Compound; Symmetry; Method; Result
Cs2NaAs7; P21/c; r²SCAN+rVV10; "E_above_hull 0.0 meV atom⁻¹; cohesive energy of the solid 2.87 eV/atom; crystallographic density D_x 4.17 g cm⁻³"
Sr6As2PI3; C2/m; r²SCAN+rVV10; "E_above_hull 0.0 meV atom⁻¹; cohesive energy of the solid 3.84 eV/atom; crystallographic density D_x 4.30 g cm⁻³; formation energy per atom including spin-orbit coupling -1.691 eV/atom"